Simulation summary

Formula & Symmetry & Functional & Calculated electronic band gap [eV] \\
\hline
ordered Ta$_{0.5}$Nb$_{1.5}$Ni & Amm2, #38 & GGA-PBEsol & 0.00 \\